Computed values

Crystal  Symmetry  Method  Result
SnPt2S3Se3  P3m1  rVV10  unit cell volume 197.5 Å³; number of atoms in the cell 9
Hf3TaFe4  P4/mmm  DFT-PBEsol  unit cell volume 116.3 Å³; number of formula units Z 1
Cs$_{3}$HgAsS  P6$_{3}$mc  r2SCAN+rVV10  unit cell volume 593.0 Å³; number of formula units Z 2; volume per atom 49.42 Å³
TiNbO4  Cmmm  CHGNet 0.3.0 (machine-learned potential)  unit cell volume (Z = 2) 138.1 Å³
Cs3W2Cl9  R3m  r2SCAN+U  unit cell volume (hexagonal axes, Z = 3) 1284 Å³
Hg$_{2}$SSe  I-42d  DFT (LDA)  unit cell volume 420.7 Å³; number of formula units Z 4; volume per atom 26.29 Å³
Sn$_{5}$C$_{4}$O  Immm  DFT-HSE06  unit cell volume (20 atoms) 273.2 Å³
NaMg4As3  R-3m  DFT-r2SCAN  unit cell volume (hexagonal axes) 555.6 Å³; number of atoms in the cell 24